Calculated properties

[r²SCAN] TiPt2Cu2 (space group C2/m): energy above hull = 92 meV/atom, cohesive energy = 5.33 eV/atom, states at Fermi level = 0.45 per eV per atom, unenhanced Sommerfeld coefficient = 5.25 mJ/(mol K²), density = 13.58 g/cm³, formation energy with spin-orbit coupling = -0.553 eV/atom
[PBEsol+DMFT] CuDy₂O₄ (space group I4/mmm, tetragonal): electronic heat capacity coefficient γ = 3.773 mJ/(mol K²)